With r2SCAN, we obtain for ordered Mg₀.₅Zn₀.₅TiO₃ [C2/c, monoclinic] a volume of the conventional unit cell (40 atoms) of 490.9 Å³.
With r2SCAN, we obtain for K₂Sn₂Se₅S [P1, triclinic] a unit-cell volume of 315.5 Å³ and a number of formula units Z of 1.
With r2SCAN, we obtain for Sc3Ga [P63/mmc] a unit-cell volume of 168.6 Å³, a number of formula units Z of 2 and a volume per atom of 21.08 Å³.
With r2SCAN, we obtain for TaNS [C2/m, monoclinic] a volume of the conventional unit cell of 468.6 Å³ and a number of atoms in the cell of 24.
With PBEsol, we obtain for Hf₂Ti₂CN₃ [P4mm, tetragonal] a unit-cell volume (8 atoms) of 85.17 Å³.
Calculations on LaAg2HgSi [I4mm] with HSE06 yield a cell volume V of 221.6 Å³ and a number of atoms in the cell of 10.
With r2SCAN+rVV10, we obtain for Fr4SnPo2Se [C2/c] a cell volume V of 3198 Å³ and a number of formula units Z of 8.
With r2SCAN+rVV10, we obtain for BaIn₆Bi₂ [P4/mmm, tetragonal] a unit cell volume (9 atoms) of 273.2 Å³.
With LAK, we obtain for Cs4BiSbO5 [Cm] a cell volume of 619.2 Å³, a number of atoms in the cell of 22 and a volume per atom of 28.15 Å³.
Calculations on Ag₂AlSn [P6̄m2, hexagonal] with PBEsol yield a unit cell volume of 81.35 Å³ and a number of atoms in the cell of 4.
Calculations on Ba₅Cd₂As₄O₂ [C2/m, monoclinic] with r2SCAN+rVV10 yield a conventional cell volume of 684.1 Å³ and a number of atoms in the cell of 26.
Calculations on Ga₅Sb₃S [P6₃/mcm, hexagonal] with PBEsol yield a unit-cell volume (18 atoms) of 386.7 Å³.
Calculations on AgHgBiS₃ [Cc, monoclinic] with PBEsol yield a unit cell volume of 539.9 Å³, a number of atoms in the cell of 24 and a volume per atom of 22.50 Å³.
Calculations on TlBe2NpCl8 [R-3] with r2SCAN+rVV10 yield a unit cell volume (hexagonal axes, Z = 3) of 878.4 Å³ and a volume per atom of 24.40 Å³.
Calculations on AlB2-type yttrium disilicide with r2SCAN yield a unit cell volume of 57.32 Å³ and a number of atoms in the cell of 3.
Calculations on Li₂Y₂I₅Br₃ [Cm, monoclinic] with PET-MAD-S 1.6+D3(BJ) (machine-learned potential) yield a conventional cell volume of 814.5 Å³ and a number of formula units Z of 2.
Calculations on wurtzite Si₀.₅Ge₀.₅ [P6₃mc, hexagonal] with PBEsol yield a cell volume (4 atoms) of 85.70 Å³.
With SCAN, we obtain for α-GeSe [Pnma] a unit cell volume of 194.3 Å³ and a number of formula units Z of 4.
With r2SCAN+rVV10, we obtain for Pd₂SnRuTe₆ [P2₁/c, monoclinic] a volume of the conventional unit cell (Z = 8) of 1937 Å³.
With PBEsol, we obtain for SnSi₅C₆ [C222, orthorhombic] a unit-cell volume of 267.3 Å³ and a number of atoms in the cell of 24.
With HSE06, we obtain for PbMgSnS₃ [Imm2, orthorhombic] a cell volume V of 277.3 Å³ and a number of formula units Z of 2.
With PBE, we obtain for VN [Fm-3m] a unit cell volume of 70.49 Å³, a number of atoms in the cell of 8 and a volume per atom of 8.811 Å³.
Calculations on NbNi4 [I4/m] with PBEsol yield a unit cell volume (10 atoms) of 116.3 Å³.
With PET-OMat-S (machine-learned potential), we obtain for Hf₂TaNbWC₅ [Cm, monoclinic] a unit cell volume of 231.1 Å³, a number of atoms in the cell of 20 and a volume per atom of 11.55 Å³.
With PBEsol, we obtain for Ba₂Rh₂Zn [R3̄m, rhombohedral] a conventional cell volume (hexagonal axes, Z = 3) of 482.3 Å³ and a volume per atom of 32.15 Å³.
With RPBE, we obtain for lutetium tantalate [P4̄m2, tetragonal] a unit cell volume of 69.60 Å³ and a number of formula units Z of 1.
Calculations on KSrTaO4 [Cmcm] with HSE06 yield a cell volume V (28 atoms) of 407.4 Å³.
Calculations on Hg₄SbTe₃ [P4̄3m, cubic] with r2SCAN+rVV10 yield a unit cell volume of 274.4 Å³ and a number of formula units Z of 1.
With r2SCAN, we obtain for CaMgNb2O6 [P42/nmc] a volume of the conventional unit cell (Z = 4) of 463.6 Å³.
With PBEsol, we obtain for ordered Ba₀.₅Ca₀.₅FBr [P4mm, tetragonal] a unit cell volume (6 atoms) of 129.7 Å³.
Calculations on zinc metasilicate [R3c, rhombohedral] with r2SCAN+D3(BJ) yield a unit-cell volume (hexagonal axes, Z = 6) of 248.8 Å³ and a volume per atom of 8.294 Å³.
Calculations on scheelite-type lutetium orthovanadate with PBEsol yield a cell volume (Z = 4) of 268.5 Å³.